First-principles data

Crystal & Symmetry & Method & Remark & Formation energy [eV per atom] & experiment \\
\hline
CaCo2Ge2 & I4/mmm & r2SCAN meta-GGA & - & -0.41 & - \\
CaB2S4 & I4/m & HSE06 hybrid DFT & doubtful: it includes the strain energy of another functional's geometry & -0.95 & - \\
RbNaTa2O6 & Fm-3m & DFT-LDA & - & -3.04 & - \\
Pt2TiGa & I4/mmm & r2SCAN meta-GGA & - & -0.86 & - \\
ScGe3As5 & P3m1 & r2SCAN+rVV10 & - & -0.36 & - \\
TiB & I41/amd & GGA-PBEsol & - & -0.87 & TiB (Pnma): formation enthalpy = -160 kJ/mol (298 K) \\
KHC4O4F2 & Pbcm & r2SCAN+rVV10 & - & -1.24 & - \\
C15H9F3O2 & P21 & r2SCAN+rVV10 & - & -0.32 & - \\
Ag9ZnGa2 & P4/mmm & r2SCAN meta-GGA & - & 0.01 & - \\
Y3Al2Sn2 & Immm & r2SCAN meta-GGA & - & -0.68 & - \\
Pt5Ag4B & P31m & r2SCAN meta-GGA & - & -0.12 & - \\
V2Zr3S3Se7 & P3m1 & MACE-MPA-0 (machine-learned potential) & doubtful: it includes the strain energy of another functional's geometry & -1.04 & - \\